Calculated properties

formula  space group  method  result
rock salt GaP  No. 225  PBEsol  cell volume (8 atoms) 131.8 Å³; volume per atom 16.48 Å³
wurtz-stannite Ag2HgGeS4  Pmn21  MACE-MPA-0 (machine-learned potential)  unit cell volume 383.1 Å³; number of atoms in the cell 16
Pd  Fm-3m  SevenNet-l3i5 (machine-learned potential)  unit cell volume 61.85 Å³; number of atoms in the cell 4; volume per atom 15.46 Å³
double perovskite CoLa$_2$O$_6$Ti  -  r²SCAN+U  unit-cell volume 247.4 Å³; number of atoms in the cell 20
Cl$_6$Mg$_2$Pb  No. 162  r²SCAN+rVV10  unit cell volume 222.8 Å³; number of atoms in the cell 9
Hf$_2$N$_3$Y  No. 164  vdW-DF2  volume of the conventional unit cell 79.25 Å³; number of formula units Z 1
As$_3$Ga$_2$In$_2$N  No. 8  vdW-DF-C09  volume of the conventional unit cell (Z = 2) 358.5 Å³; volume per atom 22.41 Å³
Cl$_2$O$_2$Pb$_2$Zn  No. 12  r²SCAN+rVV10  volume of the unit cell (Z = 2) 276.9 Å³; volume per atom 19.78 Å³
O$_4$SnZn$_3$  No. 156  MACE-MPA-0 (machine-learned potential)  unit cell volume 110.6 Å³; number of atoms in the cell 8
H$_2$KO$_3$PTe  No. 8  MACE-MPA-0 (machine-learned potential)  unit cell volume 295.0 Å³; number of formula units Z 2
rhombohedral Al4C3  R-3m  PET-OMat-S (machine-learned potential)  volume of the unit cell (hexagonal axes) 244.8 Å³; number of atoms in the cell 21
rutile F$_2$Mg  -  vdW-DF2  volume of the conventional unit cell 68.76 Å³; number of atoms in the cell 6
Al$_2$O$_7$Si$_2$  No. 15  HSE06  unit-cell volume (44 atoms) 464.2 Å³
Be$_2$ReRuSi$_2$  No. 99  PBE  volume of the conventional unit cell 69.60 Å³; number of atoms in the cell 6
Co$_8$CuZr$_3$  No. 160  r2SCAN  cell volume V (hexagonal axes, Z = 3) 481.3 Å³
DyP  Fm-3m  r2SCAN  volume of the conventional unit cell (8 atoms) 181.8 Å³
Cl$_5$GdNa$_2$  No. 62  r2SCAN  unit cell volume 759.4 Å³; number of formula units Z 4; volume per atom 23.73 Å³
TiMoGe  Pmmn  PBEsol  volume of the unit cell (Z = 2) 93.29 Å³
zinc blende AlAs  -  MS2  unit cell volume (Z = 4) 183.7 Å³
Cu$_3$Si  No. 139  LDA  volume of the unit cell 90.43 Å³; number of atoms in the cell 8; volume per atom 11.30 Å³
Zn24Ga24PO24N23  Cm  r2SCAN  volume of the unit cell (Z = 2) 2271 Å³; volume per atom 11.83 Å³
C$_4$SiTaTi$_2$  No. 156  r2SCAN  conventional cell volume 101.6 Å³; number of atoms in the cell 8; volume per atom 12.70 Å³
GaAl2PAs2  P3m1  r2SCAN  unit cell volume (Z = 1) 132.0 Å³
ScTi2N3  I4/mmm  r2SCAN  volume of the unit cell 120.6 Å³; number of formula units Z 2